Computed values

Crystal & Space group & Method & Result & observed \\
\hline
Ag$_{3}$Al & #187 & PET-OMAD-S (machine-learned potential) & lowest zone-centre optic mode frequency (negative when imaginary) 53.77 cm⁻¹; average linear thermal expansion coefficient at 300 K 16.07 ×10⁻⁶ K⁻¹; linear thermal expansion coefficient perpendicular to the c axis at 300 K 10.75 ×10⁻⁶ K⁻¹; linear thermal expansivity along c at 300 K 26.70 ×10⁻⁶ K⁻¹; Grüneisen γ(300 K) 2.180; heat capacity C$_{p}$ at 300 K 98.76 J/(mol K) & Ag3Al (P4332): heat capacity = 101 J/(mol K) (298 K); Ag3Al (cubic): linear thermal expansion coefficient = 21.1 10⁻⁶/K (298 K) \\
MgAg2SnS4 & I-4 & PET-OMAD-S (machine-learned potential) & lowest zone-centre optic mode frequency (negative when imaginary) 38.65 cm⁻¹; average linear thermal expansion coefficient at 300 K 5.392 ×10⁻⁶ K⁻¹; Grüneisen γ(300 K) 0.565; heat capacity C$_{p}$ at 300 K 183.36 J/(mol K); entropy (298.15 K) 280.80 J/(mol K) & - \\
In$_{2}$Al$_{2}$AsBi$_{3}$ & #115 & PET-OMAD-S (machine-learned potential) & lowest zone-centre optic mode frequency (negative when imaginary) 27.66 cm⁻¹; average linear thermal expansion coefficient at 300 K 5.699 ×10⁻⁶ K⁻¹; Grüneisen γ(300 K) 0.596; heat capacity C$_{p}$ at 300 K 190.64 J/(mol K); entropy (298.15 K) 344.72 J/(mol K) & - \\
SnPtO$_{4}$ & #10 & DFT (PBEsol) & lowest zone-centre optic mode frequency (negative when imaginary) 124.6 cm⁻¹; average linear thermal expansion coefficient at 300 K 5.703 ×10⁻⁶ K⁻¹; Grüneisen γ(300 K) 1.222; heat capacity C$_{p}$ at 300 K 110.22 J/(mol K); entropy (298.15 K) 106.92 J/(mol K) & - \\
GaAs$_{2}$ & #205 & r2SCAN meta-GGA & lowest zone-centre optic mode frequency (negative when imaginary) 66.95 cm⁻¹; average linear thermal expansion coefficient at 300 K 13.53 ×10⁻⁶ K⁻¹; Grüneisen γ(300 K) 1.458; heat capacity C$_{p}$ at 300 K 73.65 J/(mol K); entropy (298.15 K) 112.74 J/(mol K) & - \\
ordered Sc$_{0.5}$In$_{0.5}$N & #129 & r2SCAN meta-GGA & lowest zone-centre optic mode frequency (negative when imaginary) 117.9 cm⁻¹; average linear thermal expansion coefficient at 300 K 8.637 ×10⁻⁶ K⁻¹; linear thermal expansion coefficient perpendicular to the c axis at 300 K 8.807 ×10⁻⁶ K⁻¹; linear thermal expansivity along c at 300 K 8.297 ×10⁻⁶ K⁻¹; Grüneisen γ(300 K) 1.875; heat capacity C$_{p}$ at 300 K 40.42 J/(mol K) & - \\
Nb$_{3}$Rh & #225 & r2SCAN meta-GGA & lowest zone-centre optic mode frequency (negative when imaginary) 170.7 cm⁻¹; average linear thermal expansion coefficient at 300 K 6.858 ×10⁻⁶ K⁻¹; Grüneisen γ(300 K) 1.802; heat capacity C$_{p}$ at 300 K 96.92 J/(mol K); entropy (298.15 K) 127.92 J/(mol K) & - \\
Nb2WMo & Pmmm & DFT (PBEsol) & lowest zone-centre optic mode frequency (negative when imaginary) 161.7 cm⁻¹; average linear thermal expansion coefficient at 300 K 5.575 ×10⁻⁶ K⁻¹; Grüneisen γ(300 K) 1.685; heat capacity C$_{p}$ at 300 K 95.68 J/(mol K); entropy (298.15 K) 121.56 J/(mol K) & - \\